Calculated properties

Ca2BC3O5N3 [R3] by HSE06 → calculated smallest direct band-gap energy Eg,dir 5.70 eV, ρ 2.65 g/cm^3, E_hull (compound itself excluded from the hull) 45 meV/atom
C13H18Cl2FeN4O [P1] by HSE06 → calculated smallest direct band-gap energy Eg,dir 3.08 eV
Cd₃Sc₂Ge₃O₁₂ garnet by r2SCAN → calculated smallest direct band-gap energy Eg,dir 3.17 eV
Na2ZnV2O7 [P-421m] by HSE06 → calculated smallest direct band-gap energy Eg,dir 5.07 eV, ρ 3.06 g/cm^3, E_hull (compound itself excluded from the hull) 6 meV/atom